Calculated properties

## BaNb2O6 (space group C2/m)
DFT (r2SCAN) results
energy above hull: 37 meV/atom
cohesive energy: 6.63 eV/atom
density: 4.93 g/cm³
observed: BaNb2O6 (orthorhombic): density = 5.44 g/cm³ (298 K)

## Si0.91P0.09O2.045 glass
r2SCAN+rVV10 results
remark: a learned potential made the glass
density: 2.259 g/cm³
Young's modulus: 66.162 GPa
mean coordination of the cations: 4.005
mean bond length: 1.614 Å
formation energy: -2.891 eV/atom

## molybdenum hemicarbide (space group R-3m, rhombohedral), (11-20) facet, 8.9 Å thick film
DFT (LDA) results
work function: 4.04 eV
observed: Mo2C (phase not stated): work function = 4.74 eV

## Cs2SrMnI5Br (space group I4mm, tetragonal)
DFT (r2SCAN) results
remark: doubtful
mean electron effective mass: 1.54 m_e

## Sr2CaSe3 (space group Cmcm)
DFT (LDA) results
calculated smallest direct gap: 2.003 eV

## (NH4)2SnP4O13 (space group P-1, triclinic)
r2SCAN+rVV10 results
hole mass (at 12° from b): 20 m_e

## Sr3Cr2Ge3O12 (space group Ia-3d, cubic)
r2SCAN+U results
rms displacement along one axis at 0 K (Sr): 0.037 Å
rms displacement along one axis at 0 K (Cr): 0.036 Å
rms displacement along one axis at 0 K (Ge): 0.033 Å
rms displacement along one axis at 0 K (O): 0.053 Å

## francium magnesium hydride (Fr2Mg3H8) (space group C2/m, monoclinic)
r2SCAN shifted to the HSE06 gap results
refractive index at long wavelengths: 1.80
electronic permittivity: 3.22
refractive index at 589 nm: 1.85
birefringence at long wavelengths: 0.022
birefringence at 589 nm: 0.026
Abbe number: 21

## zinc beryllium telluride (ZnBeTe2) (space group I-42d, tetragonal)
DFT (r2SCAN) results
volume: 25.4 Å³/atom

## Mg-Ag-Cu compound MgAg2Cu (space group I4/mmm, tetragonal), (1 0 0) facet, 8.0 Å thick film
PET-MAD-S 1.6 (machine-learned potential) results
surface energy: 1.13 J/m2

## CuHfO3 (space group Pc)
DFT (r2SCAN) results
density: 8.86 g/cm³
energy above competing phases: 67 meV/atom
cohesive energy: 6.28 eV/atom

## Ca-Pt-Zn compound Ca3PtZn3 (space group C2/m, monoclinic)
DFT (r2SCAN) results
states at the Fermi level per eV per atom of its element (Ca 3d): 0.54
states at the Fermi level per eV per atom of its element (Pt 5d): 0.15
states at the Fermi level per eV per atom of its element (Zn 3d): 0.006

## La-Pd-Ga compound LaPd2Ga5 (space group Immm, orthorhombic)
DFT (r2SCAN) results
plasma frequency: 5.01 eV
rms Fermi velocity: 7.86 ×10⁵ m/s
resistivity times mean free path: 16.1 ×10⁻¹⁶ Ω m²
lowest plasma frequency: 4.28 eV
highest plasma frequency: 5.45 eV
resistivity times mean free path along best axis: 14.3 ×10⁻¹⁶ Ω m²

## Zr-Co-Bi compound Zr5Co2Bi2 (space group Cmce, orthorhombic)
DFT (r2SCAN) results
states at the Fermi level per eV per atom of its element (Zr 4d): 0.80
states at the Fermi level per eV per atom of its element (Co 3d): 0.51
states at the Fermi level per eV per atom of its element (Bi 6s): 0.017
states at the Fermi level per eV per atom of its element (Bi 6p): 0.30

## Ca-Cu-Ga compound CaCu2Ga (space group R-3m, rhombohedral)
DFT (r2SCAN) results
mean Bader charge (Ca): 1.41 e
mean Bader charge (Cu): -0.56 e
mean Bader charge (Ga): -0.29 e

## In4SiTe4 (space group Pa-3, cubic)
hybrid DFT (HSE06) results
calculated least direct gap: 1.36 eV

## MgCdTeSe (space group Cc, monoclinic)
r2SCAN and r2SCAN+rVV10 results
static dielectric constant: 8.5

## ferrous dihydrogen pyrophosphate (space group C2/c, monoclinic)
r2SCAN+U results
largest spin moment within a sphere: 3.43 μB
best other order less best altermagnet: -0.3 meV per magnetic atom

## potassium thallium yttrium fluoride (K2TlYF6) (space group R3, rhombohedral)
DFT (r2SCAN) results
field gradient Vzz (Tl): 4.31 ×10²¹ V/m²
field gradient's asymmetry (Tl): 0.00
field gradient Vzz (Y): 1.89 ×10²¹ V/m²
field gradient's asymmetry (Y): 0.00

## D8m pentatungsten trisilicide, calculated at 300 K
DFT (r2SCAN) results
remark: metallic, and in good metals electrons carry most of the heat; the lattice part leaves out scattering by electrons, so may be too high
lattice thermal conductivity: 12 W/(m K)
isotopically pure lattice thermal conductivity: 13 W/(m K)
lattice thermal conductivity in 100 nm grains: 7.0 W/(m K)
lattice thermal diffusivity: 4.7 mm²/s
isochoric heat capacity: 2.59 MJ/(m³ K)
heat capacity weighted anharmonic linewidth percent of frequency: 0.65

## Sn2TaS2 (space group P63/mmc)
r2SCAN+rVV10 results
reflectance (450 nm): 59 %
reflectance (550 nm): 60 %
reflectance (633 nm): 59 %
reflectance (650 nm): 60 %

## BiSnSbO6 (space group P312), Ni on Sn's site, in the growth that favours it most
r2SCAN with HSE06 band edges results
remark: further charges may be stable
formation energy with Fermi level at valence band top (charge 0): 1.03 eV
formation energy with Fermi level at valence band top (charge -1): 2.25 eV
formation energy with Fermi level at valence band top (charge -2): 3.63 eV
formation energy with Fermi level at valence band top (charge -4): 10.60 eV

## monoclinic zirconium(IV) oxide (space group P21/c, monoclinic), pair made of Y incorporated on the Zr sublattice and C incorporated on the O sublattice
hybrid DFT (HSE06) results
remark: C_O–Y_Zr(+5) may not be converged; C_O(+6) may not be converged; the host may rearrange around Y_Zr(+1)
binding energy (positive if they attract) (Fermi level at the host's own trapped hole's level): 0.98 eV

## Ga2SeS2 (space group Cc, monoclinic)
DFT (r2SCAN) results
bulk modulus: 37 GPa

## CaZnIn (space group Pnma)
DFT (r2SCAN) results
remark: metallic, and in good metals electrons carry most of the heat
bulk over shear modulus: 1.48
longitudinal sound speed: 4.26 km/s
transverse sound speed: 2.54 km/s
mean sound speed: 2.81 km/s
Debye temperature: 291 K
minimum lattice thermal conductivity: 0.63 W/(m K)

## Ca3TaN3 (space group Cmcm), (001) surface, 5.1 Å film
DFT-PBEsol results
surface energy: 0.76 J/m2

## amorphous Si69Ge31 oxide
r2SCAN+rVV10 results
remark: a learned potential made the glass
harmonic heat capacity (100 K): 0.241 J/(g K)
harmonic heat capacity (150 K): 0.367 J/(g K)
harmonic heat capacity (200 K): 0.471 J/(g K)
harmonic heat capacity (250 K): 0.557 J/(g K)
harmonic heat capacity (300 K): 0.629 J/(g K)
harmonic heat capacity (400 K): 0.738 J/(g K)

## lutetium zinc oxide (Lu2ZnO4) (space group Pmn21, orthorhombic)
DFT (r2SCAN) results
density: 8.46 g/cm³
energy above competing phases: 84 meV/atom
cohesive energy: 6.21 eV/atom

## gold rhodium telluride (AuRhTe4) (space group P2/m, monoclinic)
hybrid DFT (HSE06) results
calculated band gap with spin-orbit coupling: 0.00 eV

## calcium gold nitride (Ca2AuN) (space group R3m, rhombohedral)
PET-MAD-S 1.6 (machine-learned potential) results
lowest optical phonon at the zone centre (negative if imaginary): 82.59 cm⁻¹

## TaB2(0001) (P6/mmm)/Si3Ge(112) (P-4m2) [diamond structure (110)] interface
r2SCAN+rVV10 results
remark: this method failed a lab check: work of separation
work of separation: 4.06 J/m²

## Y6Mg5In (space group Cmmm)
DFT (r2SCAN) results
electrons per atom (filled shells, Y 4d): 2.4
band centre from the Fermi level (filled shells, Y 4d): -1.16 eV
electrons per atom (filled shells, In 5s): 1.3
band centre from the Fermi level (filled shells, In 5s): -5.67 eV
electrons per atom (filled shells, In 5p): 2.9
band centre from the Fermi level (filled shells, In 5p): -1.75 eV